Q: What does PET-OMat-S (machine-learned potential) give for cubic CeLiBi intermetallic in F-43m?
A: The unit-cell volume (Z = 4) is 325.6 Å³ and the volume per atom is 27.13 Å³.

Task: estimate the WC result for tetragonal N2SSeSn in I-4m2.
Answer: cell volume V (10 atoms) 161.4 Å³

Task: estimate the PET-OMAD-S (machine-learned potential) result for Al6P5As in Cm.
Answer: unit cell volume 500.2 Å³, number of formula units Z 2 and volume per atom 20.84 Å³

Task: estimate the DFT-r2SCAN result for double perovskite Eu2HoO6Ta.
Answer: unit cell volume 276.4 Å³ and number of atoms in the cell 20

Task: estimate the DFT-HSE06 result for orthorhombic cesium niobium oxide Cs3NbO4 in Imm2.
Answer: unit cell volume 431.0 Å³ and number of formula units Z 2

Task: estimate the DFT-PBE result for TaO2 in I41/a.
Answer: unit-cell volume (48 atoms) 570.2 Å³

Q: What does r2SCAN+rVV10 give for EuAg2Te2 in P-3m1?
A: The volume of the unit cell is 140.2 Å³ and the number of formula units Z is 1.

Q: What does DFT-HSE06 give for tetragonal Br4I2Rb2Te in I4/m?
A: The volume of the conventional unit cell is 732.8 Å³ and the number of atoms in the cell is 18.

Q: What does optB88-vdW give for orthorhombic GeO3Sn in Amm2?
A: The conventional cell volume (Z = 2) is 140.6 Å³.

Task: estimate the DFT-HSE06 result for orthorhombic WIr5 intermetallic in Cmmm.
Answer: unit cell volume 170.8 Å³ and number of atoms in the cell 12

Task: estimate the DFT-r2SCAN result for hexagonal erbium sulfide ErS2 in P-62m.
Answer: cell volume 177.6 Å³ and number of formula units Z 3

Task: estimate the DFT-PBE result for trigonal CN4Nb3Ta2 in P3m1.
Answer: conventional cell volume (Z = 1) 110.4 Å³

Q: What does DFT-PBEsol give for trigonal calcium magnesium arsenide CaMg5As4 in P-3m1?
A: The conventional cell volume (Z = 1) is 219.4 Å³.

Task: estimate the DFT (LDA) result for full-Heusler TiFe2Ge in Fm-3m.
Answer: unit cell volume (16 atoms) 182.3 Å³

Q: What does DFT-r2SCAN give for tetragonal ordered Mg0.2Cd0.8O in I-4?
A: The unit cell volume is 305.0 Å³ and the number of atoms in the cell is 20.

Task: estimate the DFT-PBEsol result for cubic nickel cobalt selenide NiCo2Se4 in Fd-3m.
Answer: conventional cell volume (Z = 8) 920.1 Å³

Task: estimate the r2SCAN+rVV10 result for tetragonal cesium copper manganese iodide Cs2CuMnI6 in I4/mmm.
Answer: cell volume V (20 atoms) 738.6 Å³

Q: What does r2SCAN+SOC give for BaSrZn2SiSn in P3m1?
A: The cell volume is 166.2 Å³ and the number of formula units Z is 1.

Task: estimate the DFT-r2SCAN result for tetragonal vanadium selenide VSe4 in P4/mcc.
Answer: cell volume (Z = 2) 213.4 Å³ and volume per atom 21.34 Å³

Q: What does DFT-r2SCAN give for Fe7Rh9 in Pm-3m?
A: The conventional cell volume (16 atoms) is 216.6 Å³.

Task: estimate the DFT-r2SCAN result for trigonal C2GePb3 in P3m1.
Answer: conventional cell volume 137.3 Å³ and number of atoms in the cell 6

Q: What does DFT-r2SCAN give for triclinic Ag3O7S2 in P-1?
A: The unit cell volume (Z = 2) is 343.7 Å³.

Task: estimate the DFT-HSE06 result for monoclinic titanium vanadium oxide Ti2VO5 in Cc.
Answer: unit-cell volume 337.6 Å³ and number of atoms in the cell 32

Task: estimate the DFT-r2SCAN result for tetragonal cesium sodium bromide CsNaBr2 in P4/nmm.
Answer: unit cell volume 307.0 Å³, number of formula units Z 2 and volume per atom 38.38 Å³